## film of GaP (100) [F-43m] on Cu2ZnGeS4 (001) [I-42m]
r2SCAN+rVV10 with HSE06 band edges results
band offset VBM(GaP) − VBM(Cu2ZnGeS4): 1.12 eV
band offset CBM(GaP) − CBM(Cu2ZnGeS4): 1.67 eV

## tetragonal Al2Sr4TlO9 (space group I4/mmm)
DFT (r2SCAN) results
hyperbolic window width: 0.58 eV
mean imaginary part of the interband dielectric function from 800 to 2500 nm: 0.96

## triclinic NbSe2Cl2 (space group P-1), 2D sheet, layer count 1
rev-vdW-DF2 results
CBM effective mass: 1.63 m_0

## trigonal SnAlO3 (space group P-31m), at 600 kelvin
DFT (r2SCAN) results
κph: 9.5 W m-1 K-1
isotopically pure lattice thermal conductivity: 9.6 W m-1 K-1
lattice thermal conductivity of a polycrystal with 100 nm grains: 5.4 W m-1 K-1
thermal diffusivity α (lattice only): 3.5 mm²/s
CV per unit volume: 2.71 MJ/(m³ K)
anharmonic linewidth/frequency (heat-capacity-weighted, %): 2.4

## Cs6RaBr8 (space group R-3)
r2SCAN+rVV10 shifted to the HSE06 gap results
zero-frequency electronic refractive index: 1.66
electronic dielectric constant: 2.75
refractive index n (λ = 589 nm): 1.68
birefringence in the long-wavelength limit: 0.001
Δn at 589 nm: 0.001
Abbe coefficient: 37

## Cs3Sn2Br7 (space group I4/mmm)
r2SCAN+rVV10 results
theoretical bandgap energy: 1.02 eV

## SnGe2SeTe2 (space group Cm), +1.5% uniaxial strain along [010]
HSE06@PBE results
theoretical lowest direct bandgap: 0.734 eV

## monoclinic CuSr2Cl6 (space group P2_1/c)
r2SCAN+U+rVV10 results
average volume per atom: 24.3 Å^3/atom

## SmHgW2O8 (space group P-1), (001) surface
r2SCAN+rVV10 results
remark: 4f levels left out
surface ionization energy: 6.61 eV

## orthorhombic ordered Sr0.5Ca0.5Zn5 (space group Pmmm)
DFT (r2SCAN) results
remark: metallic, and in good metals electrons carry most of the heat
K/G: 1.65
longitudinal speed of sound: 4.49 km s⁻¹
transverse elastic wave velocity vt: 2.60 km s⁻¹
average sound speed v_avg: 2.89 km s⁻¹
Debye characteristic temperature: 331 K
minimum phonon thermal conductivity: 0.80 W m-1 K-1

## melt-quenched amorphous Si30.7B8.7O33.4N27.3
r2SCAN+rVV10 results
remark: a learned potential made the glass; the cells have voids
harmonic lattice specific heat CV at 500 K: 1.01 J g⁻¹ K⁻¹
harmonic lattice specific heat CV at 600 K: 1.09 J g⁻¹ K⁻¹

## orthorhombic MnCuSrTe3 (space group Cmcm)
r2SCAN+rVV10 results
saturation magnetic polarisation Js: 0.30 T
spin polarization at the Fermi level: 77 %

## tetragonal CuTiGeAs (space group P4/nmm)
DFT (r2SCAN) results
number of electrons in occupied 4p states per Ge atom: 2.8
number of electrons in occupied 4s states per As atom: 1.6
occupied As 4s band centre relative to EF: -12.11 eV
number of electrons in occupied 4p states per As atom: 4.0
occupied As 4p band centre relative to EF: -4.31 eV

## orthorhombic VMnCuS4 (space group Imma)
DFT (r2SCAN) results
average on-site harmonic force constant for copper: 93 N/m
average on-site harmonic force constant for manganese: 159 N/m
average on-site harmonic force constant for vanadium: 126 N/m
average on-site harmonic force constant for sulfur: 139 N/m

## tetragonal Bi (space group I4/mmm)
r2SCAN+rVV10 results
bare Drude plasma energy: 9.01 eV
smallest eigenvalue of the unscreened plasma frequency tensor: 5.04 eV
lowest plasmon energy: 5.51 eV
LSPR quality factor −ε′/ε″ (λ = 633 nm): 1.8
fraction of incident sunlight absorbed by an opaque specimen: 19 %

## monoclinic Cr3Mo2C2 (space group C2/m)
DFT (r2SCAN) results
absorption cross section per particle volume (C_abs/V) for a small sphere immersed in water, 400 to 700 nm: 9.3 μm²/μm³
absorption cross section per particle volume (C_abs/V) for a small sphere immersed in water, 700 to 1350 nm: 3.4 μm²/μm³

## Ba5Sn6O15 (space group P-3m1)
r2SCAN+rVV10 results
average volume per atom: 16.2 Å^3/atom

## monoclinic PaHg2K3Se6 (space group C2/m)
r2SCAN+rVV10 results
hull distance: 36 meV/atom
atomisation energy per atom: 3.40 eV/atom
calculated density: 5.74 g/cm³
formation enthalpy with spin-orbit coupling: -1.130 eV/atom

## trigonal Bi2CaO6 (space group P-31m), at 300 kelvin
DFT (r2SCAN) results
median speed of the phonons responsible for heat conduction along the easiest heat-flow direction: 2.1 km s⁻¹
median τph (heat carriers, highest-κ direction): 14 ps

## CaCu5-type Cu5Y
DFT (r2SCAN) results
Raman shift Δν̃ of the most intense peak: 149 cm^-1

## rhombohedral CrNiTe3 (space group R-3)
DFT (r2SCAN) results
average volume per atom: 23.8 Å^3/atom

## tetragonal CuRu5Ta2B2 (space group P4/mbm)
DFT (r2SCAN) results
absolute value of eQV_zz/h at the copper nucleus: 2.14 MHz
frequency of the uppermost Cu NQR line: 1.07 MHz
electric field gradient (EFG) Vzz at boron nuclei: 0.30 ×10²¹ V/m²
asymmetry parameter of the electric field gradient at B: 0.60
absolute value of eQV_zz/h at the boron nucleus: 0.295 MHz
frequency of the uppermost B NQR line: 0.156 MHz

## hexagonal ZnEuSi(0001) (space group P6_3/mmc), outermost layer half a plane of Eu, subsurface ZnSi
DFT (r2SCAN) results
surface formation energy: 1.15 J/m²

## tetragonal NiVLaP2 (space group I-4m2)
r2SCAN+rVV10 results
net spin moment: 0.40 μ_B/atom

## antiferroelectric ZrPbO3(001), outermost layer O, subsurface O and 2 Zr, from the bulk band edges
hybrid DFT (HSE06) results
surface ionization energy: 5.68 eV

## trigonal Cr3Mo2V4 (space group P-3m1)
DFT (r2SCAN) results
real part of the dielectric constant at a wavelength of 633 nm: 1.6
imaginary part of the dielectric constant at a wavelength of 633 nm: 35

## monoclinic Ga3Cu8Ca3 (space group C2/m)
DFT (r2SCAN) results
formation energy: -0.21 eV/atom

## orthorhombic Pd2Te3 (space group Cmcm)
r2SCAN+rVV10 shifted to the HSE06 gap results
zero-frequency electronic refractive index: 3.98
electronic dielectric constant: 15.9
refractive index n (λ = 589 nm): 4.30
birefringence in the long-wavelength limit: 0.489
Δn at 589 nm: 1.630
lowest photon energy with direct absorption coefficient α_dir ≥ 1 μm⁻¹: 1.09 eV

## hexagonal CrTiGe (space group P-62m)
DFT (r2SCAN) results
saturation magnetic polarisation Js: 0.45 T
spin polarization at the Fermi level: 6 %

## orthorhombic MnBC5O5Cl2 (space group Fdd2)
r2SCAN+U+rVV10 shifted to the HSE06 gap results
zero-frequency electronic refractive index: 1.80
electronic dielectric constant: 3.25
refractive index n (λ = 589 nm): 1.85
birefringence in the long-wavelength limit: 0.083
Δn at 589 nm: 0.088
Abbe coefficient: 26

## Pd6Zn5Sb (space group Cmmm)
DFT (r2SCAN) results
formation energy: -0.50 eV/atom

## tetragonal InPtRhHf(100) (space group I-4m2), 4.2-Å-thick slab
DFT (LDA) results
remark: doubtful: it includes the strain energy of another functional's geometry
surface formation energy: 1.98 J/m²